| Formula | Symmetry | Case | Method | Result |
|---|---|---|---|---|
| orthorhombic MgCuGa | Cmcm | (010) face | RPBE | Ead of H using RPBE -0.01 eV; adsorption energy of CH₃ calculated with the RPBE functional 1.18 eV; DFT-RPBE adsorption energy of atomic hydrogen minus that of CH₃ -1.19 eV |
| LaIn3 | Pm-3m | (111) surface | RPBE | Ead of H using RPBE 0.09 eV; adsorption energy of CO calculated with the RPBE functional -0.56 eV; DFT-RPBE adsorption energy of atomic hydrogen minus that of CO 0.64 eV |
| orthorhombic Mg₂Cu | Fddd | (001) face | RPBE | Ead of H using RPBE -0.15 eV |
| triclinic PbV₆S₈ | P1 | (001) face | RPBE | Ead of H using RPBE -0.88 eV |